Computed values

MnF$_2$(100) [P4$_2$/mnm]/SrTiO$_3$(110) [Pm-3m] heterostructure by r2SCAN+rVV10 with HSE06 band edges -> hole barrier from MnF$_2$ into SrTiO$_3$ 0.13 eV, electron barrier from SrTiO$_3$ into MnF$_2$ 1.61 eV
AlSb(110) [F-43m]/InGaSb$_2$(100) [P-4m2] [zincblende (110)] heterostructure, lattice match 3 by r2SCAN+rVV10 with HSE06 band edges (remark: this method missed its lab check) -> hole barrier from AlSb into InGaSb$_2$ -0.59 eV, electron barrier from InGaSb$_2$ into AlSb 0.85 eV
AlN(10-10) [P6$_3$mc]/MgTiO$_3$(10-14) [R-3] heterostructure, lattice match 2 by r2SCAN+rVV10 with HSE06 band edges -> hole barrier from AlN into MgTiO$_3$ 1.73 eV, electron barrier from MgTiO$_3$ into AlN 2.10 eV
TiCoSb(100) [F-43m]/SnO(001) [P4/nmm] heterostructure by r2SCAN+rVV10 with HSE06 band edges -> hole barrier from TiCoSb into SnO -0.40 eV, electron barrier from SnO into TiCoSb 0.76 eV